DFT results

r2SCAN+D4 predicts that LiTe in Pmmn has a conventional cell volume of 104.5 Å³, a number of atoms in the cell of 4 and a volume per atom of 26.13 Å³.
PBE gives TiPtSi in F-43m a cell volume of 205.0 Å³, a number of atoms in the cell of 12 and a volume per atom of 17.09 Å³.
HSE06 predicts that Hg2ZnTe3 in No. 9 has a unit cell volume (Z = 4) of 793.1 Å³.
r2SCAN predicts that BaCuAl6 in No. 123 has a unit cell volume of 162.9 Å³ and a number of atoms in the cell of 8.
PET-OMat-S+D3(BJ) (machine-learned potential) predicts that BiAs3Te3 in Cm has a volume of the unit cell of 378.2 Å³ and a number of formula units Z of 2.
PET-OMat-S (machine-learned potential) gives CsBiCl6 in No. 166 a unit cell volume (hexagonal axes) of 894.9 Å³ and a number of formula units Z of 3.
r2SCAN predicts that Ba2TiMoO6 in No. 225 has a conventional cell volume of 519.9 Å³, a number of atoms in the cell of 40 and a volume per atom of 13.00 Å³.
PET-OMat-S (machine-learned potential) predicts that Fe2Rh5Pt in No. 139 has a unit cell volume of 222.3 Å³, a number of formula units Z of 2 and a volume per atom of 13.90 Å³.
PBEsol gives Sc3InBN5 in No. 44 a cell volume V of 224.2 Å³ and a number of formula units Z of 2.
r2SCAN gives Ag4Ru4O13 in No. 166 a unit cell volume (hexagonal axes, 126 atoms) of 1551 Å³.
SevenNet-0 (machine-learned potential) predicts that Sr2RuNbO6 in No. 123 has a unit cell volume of 132.3 Å³ and a number of formula units Z of 1.
HSE06 predicts that Cu2ZnSiTeS3 in Cm has a cell volume V (16 atoms) of 323.4 Å³.
r2SCAN gives Rb2CaMgSb2 in No. 11 a volume of the unit cell (Z = 2) of 451.8 Å³.
r2SCAN predicts that Li2InBS4 in Fmm2 has a unit-cell volume of 587.8 Å³ and a number of atoms in the cell of 32.
PBEsol predicts that Au3Ag4 in No. 139 has a unit cell volume of 237.1 Å³ and a number of formula units Z of 2.
HSE06 predicts that Na2Se2O7 in No. 2 has a cell volume (Z = 2) of 330.4 Å³.
r2SCAN predicts that Ti2TaW2N5 in No. 156 has a volume of the conventional unit cell of 101.2 Å³ and a number of formula units Z of 1.
PBE predicts that Mo2CrC2 in No. 127 has a volume of the conventional unit cell (10 atoms) of 102.2 Å³.
SevenNet-0 (machine-learned potential) predicts that Zn2SnSiO6 in No. 146 has a cell volume (hexagonal axes) of 305.9 Å³, a number of formula units Z of 3 and a volume per atom of 10.20 Å³.
r2SCAN predicts that BaSi in No. 63 has a volume of the conventional unit cell (8 atoms) of 252.9 Å³.
PET-OMat-S (machine-learned potential) gives LaZrPd2 in No. 123 a unit cell volume of 86.99 Å³ and a number of atoms in the cell of 4.
r2SCAN+rVV10 gives langasite-type Ca3Ga3TaSi2O14 a cell volume V of 279.9 Å³, a number of atoms in the cell of 23 and a volume per atom of 12.17 Å³.
MACE-MPA-0+D3(BJ) (machine-learned potential) gives Sn2SiGeO8 in No. 1 a unit cell volume (12 atoms) of 179.2 Å³ and a volume per atom of 14.94 Å³.
r2SCAN+D3(BJ)-ATM predicts that ZnGaSbS in No. 8 has a unit cell volume of 193.0 Å³ and a number of atoms in the cell of 8.